Simulation summary

1. tetragonal Zr3CsTe2 in P4/nmm: rev-vdW-DF2 formation energy -0.73 eV per atom